First-principles data

| compound | symmetry | case | theory | remark | result |
|---|---|---|---|---|---|
| Ba2FeTiO6 | Fm-3m | - | r²SCAN+U | - | other spins edge below the valence band top 0.11 eV; other spins edge above the conduction band bottom 0.96 eV |
| MoB2(10-14) [R-3m]/Bi2Te3(0001) [R-3m] interface | - | - | r²SCAN+rVV10 | this method failed a lab check: work of separation | work of separation 0.777 J/m² |
| La2NiSi | Pmc21, No. 26 | - | r²SCAN+rVV10 | - | shear modulus 18 GPa; Young's modulus 50 GPa |
| B5K3O10Zn | P21/c, No. 14 | - | r2SCAN meta-GGA | - | field gradient Vzz (Zn) 2.65 ×10²¹ V/m²; field gradient's asymmetry (Zn) 0.77; quadrupole coupling size (Zn) 7.80 MHz; highest NQR line (Zn) 2.14 MHz |
| C10H10O2 | P-1 | - | r²SCAN+rVV10 | - | mean Bader basin volume (C) 10.0 Å³; mean Bader basin volume (H) 5.9 Å³; mean Bader basin volume (O) 17.3 Å³ |
| Y4Si3Ge | Cm | - | DFT-LDA | - | calculated band gap 0.00 eV |
| Tl2Co3RuF12 | C2/m | - | r²SCAN+U | - | calculated least direct gap 0.62 eV; calculated band gap with spin-orbit coupling 0.59 eV |
| Mn6Ge2B | P-62m | - | r2SCAN meta-GGA | - | volume 12.8 Å³/atom |
| CuAu3(100) [Pm-3m]/AgInTe2(001) [I-42d] interface | - | - | r²SCAN+rVV10 | - | shortest distance across 2.57 Å; interface dipole -0.598 eV |
| CuHfZr2 | P4/mmm, No. 123 | with the lattice vectors of HfZr2Ag | HSE06 hybrid DFT | - | calculated band gap 0.00 eV |
| In2O6PbRb2 | C2/m, No. 12 | - | r2SCAN meta-GGA | - | hole mass (along b) 2.5 m_e; hole mass (along a) 5.0 m_e; hole mass (normal to the ab plane) 26 m_e |
| F2LaLu3N2Se2 | Cm, No. 8 | under biaxial strain of +1% in the (010) plane | r2SCAN meta-GGA | without LO-TO splitting | highest zone-center phonon frequency 594 cm-1 |